Simulation summary

Compound; Symmetry; System; Theory; Result
MgIrPdZn; No. 216; -; r2SCAN; "colour parameter L* 81; CIE 1976 a* coordinate 1; b* 2; chroma (C*_ab) 2"
Fe5Pb; No. 123; spins ferromagnetic; PBEsol; "density of states within about 0.4 eV of the Fermi energy 0.890 states/eV per atom; spin polarization P close to the Fermi level -21.81 %; maximum spin magnetic moment on a single atom 2.603 μ_B"
CaSiP2; No. 92; Fe_Si center; r2SCAN, against HSE06's band edges; "donor CTL below the CB minimum 1.46 eV; acceptor ionization energy 0.91 eV; ionization energy of the deepest defect level, measured from the nearer band edge 0.81 eV"
cubic PbS(100)/orthorhombic As2O5(100) stack; -; -; r2SCAN+rVV10 with HSE06 band edges; ΔE_v (film relative to the substrate) 3.11 eV
magnesium selenate; No. 62; Li_Mg center; r2SCAN with HSE06 band edges; "zero-phonon line for electron capture in charge state 0 3.86 eV; lattice relaxation energy for electron capture by the 0 charge state 1.45 eV; average phonon energy ⟨ħω⟩ for electron trapping at a defect of charge 0 71 meV; lower bound on the Huang–Rhys factor S for electron capture in charge state 0 20.4; classical NMP barrier (e⁻ capture, initial charge state 0) 1.00 eV; peak emission energy E_em for electron capture at charge 0 (if radiative) 2.41 eV"
Ti4TaGe3; No. 140; -; r2SCAN; "reflectance at 450 nm 48 %; reflectance at 550 nm 46 %; reflectance at 633 nm 47 %; reflectance at 650 nm 48 %"
ScHfAs2; No. 166; -; r2SCAN; "mean net atomic charge of Sc from Bader analysis 1.63 e; mean net atomic charge of Hf from Bader analysis 1.79 e; mean net atomic charge of As from Bader analysis -1.71 e"
HfTi4Sn; No. 191; -; r2SCAN; ρ × λ (worst axis) 55.8 ×10⁻¹⁶ Ω m²